[r2SCAN] ZnCu2SiTe2Se2 in No. 5, (001) surface plane, a half layer of Zn termination above Te, from the bulk band edges: valence band maximum below the vacuum level = 4.94 eV
[PBEsol] thallium iron bromide TlFeBr4 in No. 52, (001) surface plane, 15.2 Å thin film (remark: not the ground state): valence band maximum below the vacuum level = 6.50 eV
[r2SCAN] SrHf(AsO4)2 in C2/m, (101) surface, ending in 2 O over 2 O and As, from the bulk band edges: valence band maximum below the vacuum level = 7.83 eV
[PBEsol] platinum molybdenum oxide Pt2MoO7 in No. 14, (001) surface plane: valence band maximum below the vacuum level = 6.97 eV